Calculated properties

We ran DFT-r2SCAN on LiB₂C₂ (P3̄m1, trigonal) and found that its volume of the unit cell (5 atoms) is 42.45 Å³.

We ran MACE-MPA-0 (machine-learned potential) on CaB₂Se₄ (Cccm, orthorhombic) and found that its volume of the unit cell is 617.2 Å³ and its number of atoms in the cell is 28.

We ran DFT-r2SCAN on ZnGePAs (R3m, rhombohedral) and found that its volume of the unit cell (hexagonal axes) is 256.7 Å³, its number of formula units Z is 3 and its volume per atom is 21.39 Å³.

We ran DFT-PBE on ZrHfN₂ (P6̄m2, hexagonal) and found that its volume of the unit cell is 47.66 Å³ and its number of atoms in the cell is 4.

We ran BLYP on Mg4AgCu (I422) and found that its volume of the unit cell is 243.2 Å³ and its number of formula units Z is 2.

We ran DFT-r2SCAN on Cs2N2F (C2/m) and found that its volume of the unit cell is 262.7 Å³ and its number of formula units Z is 2.

We ran DFT-r2SCAN on FePdSb2Te2 (P21) and found that its volume of the unit cell is 276.2 Å³ and its number of atoms in the cell is 12.

When PdAgF₆ (Cc, monoclinic) is calculated with DFT-r2SCAN, the volume of the unit cell (32 atoms) is 420.5 Å³ and the volume per atom is 13.14 Å³.

We ran DFT-r2SCAN on Zr6GaSb2 (P-62m) and found that its volume of the unit cell is 198.3 Å³ and its number of formula units Z is 1.

When Fe₅F₁₂ (Cmmm, orthorhombic) is calculated with r²SCAN+U, the volume of the unit cell (Z = 2) is 433.5 Å³ and the volume per atom is 12.75 Å³.

When MoW₃O₁₂ (I4mm, tetragonal) is calculated with RPBE, the volume of the unit cell is 481.4 Å³, the number of atoms in the cell is 32 and the volume per atom is 15.04 Å³.

We ran DFT-r2SCAN on OsPS (P2₁/c, monoclinic) and found that its volume of the unit cell (12 atoms) is 184.4 Å³.

When rhombohedral potassium hexafluoroarsenate(V) is calculated with DFT-r2SCAN, the volume of the unit cell (hexagonal axes, 24 atoms) is 370.6 Å³.

We ran DFT-PBEsol on GeZrO4 (Cmmm) and found that its volume of the unit cell is 133.2 Å³ and its number of atoms in the cell is 12.

When CrV₄Zr₉ (P6₃/mmc, hexagonal) is calculated with DFT-PBE, the volume of the unit cell (28 atoms) is 549.6 Å³.

When Mo₂SSeTe₂ (P3m1, trigonal) is calculated with rev-vdW-DF2, the volume of the unit cell (6 atoms) is 132.0 Å³.